* Cs$_{6}$H$_{4}$IBr (C2/m, no. 12): HSE06 unit cell volume (Z = 2) 959.8 Å³, volume per atom 39.99 Å³